DFT results

Q: What does rSCAN give for L12 HfPt$_{3}$ in Pm$\bar{3}$m, No. 221?
A: The cell volume is 64.45 Å³ and the number of atoms in the cell is 4.